Computed values

[DFT (r2SCAN)] β-Ge3N4: unit cell volume (Z = 2) = 173.7 Å³, volume per atom = 12.41 Å³